{"formula": "zinc-blende FeN", "xc": "MACE-MPA-0 (machine-learned potential)", "volume of the unit cell [Å³]": 77.49, "number of formula units Z": 4}